Task: estimate the r2SCAN+rVV10 result for K₂CuBr₃ in No. 62.
Answer: distance to the next valence band 0.00 eV

Task: estimate the r2SCAN meta-GGA result for Li₂BaBe₄O₆ in No. 130.
Answer: distance to the next valence band 0.00 eV

Q: What does r2SCAN+rVV10 give for C₁₅H₂₃NO in No. 5?
A: The distance to the next valence band is 0.02 eV.

Task: estimate the r2SCAN+rVV10 result for C₁₂H₁₄N₂O₅ in No. 2.
Answer: distance to the next valence band 0.05 eV

Q: What does r2SCAN+rVV10 give for C₉H₁₂N₂O₃ in No. 2?
A: The distance to the next valence band is 0.11 eV.

Q: What does r2SCAN meta-GGA give for K2ZrH6 in Ama2?
A: The distance to the next valence band is 0.20 eV.

Task: estimate the r2SCAN+rVV10 result for C₁₆H₁₈ClNO₂S in No. 2.
Answer: distance to the next valence band 0.22 eV

Task: estimate the r2SCAN+rVV10 result for Sb₂OS₂ in No. 129.
Answer: distance to the next valence band 0.00 eV

Q: What does r2SCAN meta-GGA give for SrCaCd₂O₄ in No. 65?
A: The distance to the next valence band is 0.18 eV.

Task: estimate the r2SCAN+rVV10 result for C₂₆H₃₀O₁₀ in No. 2.
Answer: distance to the next valence band 0.34 eV

Q: What does r2SCAN meta-GGA give for Cs8Ga5H15 in Fd-3?
A: The distance to the next valence band is 0.00 eV.

Task: estimate the r2SCAN meta-GGA result for Rb₂Zn(H₂P₂O₇)₂·2H₂O in No. 2.
Answer: distance to the next valence band 0.02 eV